crystal & space group & theory & result \\
\hline
Au$_{8}$Ga & Immm, No. 71 & r²SCAN & unit-cell volume (18 atoms) 312.3 Å³ \\
Zr3TiBi4 & P3m1 & HSE & unit-cell volume 203.7 Å³; number of atoms in the cell 8; volume per atom 25.46 Å³ \\
Sc$_{3}$CoC$_{4}$ & Immm, No. 71 & SevenNet-0 (machine-learned potential) & unit-cell volume 179.0 Å³; number of atoms in the cell 16 \\
MoPN & Pmn2$_{1}$, No. 31 & r²SCAN & unit-cell volume 74.34 Å³; number of formula units Z 2; volume per atom 12.39 Å³ \\